First-principles data

When Hf₂TiVSi₈ (space group Cm) is calculated with PET-MAD-S 1.6 (machine-learned potential), the bulk elastic modulus is 136 GPa.